Computed values

PBEsol+DMFT at 600 K with a fixed double counting, paramagnetic gives monoclinic nickel palladium germanide NiPdGe<sub>2</sub> (P2<sub>1</sub>/m) a paramagnet's gap by DMFT of 0.0 eV, a mass enhancement by DMFT of 1.12, an electronic heat capacity coefficient γ by DMFT, per formula unit of 3.6 mJ/(mol K²), a largest instantaneous local moment along one axis by DMFT of 0.99 μB and a paramagnet's largest lasting local moment along one axis by DMFT of 0.05 μB. r2SCAN predicts that Ca3Ag (Cmcm) has an electrons per atom (filled shells, Ag 4d) of 9.9 and a band centre from the Fermi level (filled shells, Ag 4d) of -5.09 eV. r2SCAN gives Y5MgRu4 (P4/mmm) a wavelength (dip in reflectance) of 480 nm and a reflectance (dip in reflectance) of 38 %. LDA gives CaPtH4 (Immm) a mean electron mass of 0.23 m_e.